## LuPt5 (Cmmm, #65)
r2SCAN meta-GGA results
density: 19.59 g/cm³
energy above competing phases: 17 meV/atom
cohesive energy: 6.18 eV/atom
states at Fermi level: 0.97 per eV per atom

## amorphous (SnO2)0.503(In2O3)0.198(ZnO)0.299
r2SCAN+rVV10 results
remark: a learned potential made the glass
density: 6.482 g/cm³
Young's modulus: 112.341 GPa
mean coordination of the cations: 5.415
mean bond length: 2.083 Å
formation energy: -1.735 eV/atom

## PbMg2H6 (P4/mmm, #123)
HSE06 hybrid DFT results
density: 3.790 g/cm³
mean distance to the nearest neighbour: 1.994 Å
lattice constant a: 3.807 Å
lattice constant c: 7.915 Å
mean distance from the Pb site to its 12 nearest neighbours: 2.601 Å

## ordered In0.2Al0.8As (P21, #4)
r2SCAN+rVV10 results
density: 4.19 g/cm³
energy above competing phases: 3 meV/atom
cohesive energy: 3.85 eV/atom

## amorphous (ZnO)0.472(MgO)0.287(HfO2)0.215(In2O3)0.026
r2SCAN+rVV10 results
remark: a learned potential made the glass
density: 6.055 g/cm³
Young's modulus: 106.418 GPa
mean coordination of the cations: 4.836
mean bond length: 2.036 Å
formation energy: -2.471 eV/atom

## AcAlO3 (Pm-3m, #221)
r2SCAN meta-GGA results
density: 8.70 g/cm³
energy above competing phases: -112 meV/atom
cohesive energy: 6.72 eV/atom

## amorphous Hf75Si25 oxide
r2SCAN+rVV10 results
remark: a learned potential made the glass
density: 7.561 g/cm³
Young's modulus: 131.420 GPa
mean coordination of the cations: 5.705
mean bond length: 2.017 Å
formation energy: -3.518 eV/atom

## V10Mo (C2/m, #12)
r2SCAN meta-GGA results
density: 6.73 g/cm³

## Ba5LaTh25P32 (P3m1, #156)
r2SCAN meta-GGA results
density: 7.49 g/cm³
energy above competing phases: 35 meV/atom
cohesive energy: 5.95 eV/atom
states at Fermi level: 0.44 per eV per atom

## Ca4Cd3ZnHf8O24 (Pm, #6)
r2SCAN meta-GGA results
density: 7.87 g/cm³
energy above competing phases: 16 meV/atom
cohesive energy: 6.52 eV/atom

## ErNi5H6 (P3m1, #156)
r2SCAN meta-GGA results
density: 8.08 g/cm³
energy above competing phases: 93 meV/atom
states at Fermi level: 0.41 per eV per atom

## Dy5Si2BO13 (P21/m, #11)
r2SCAN meta-GGA results
density: 7.33 g/cm³
energy above competing phases: 4 meV/atom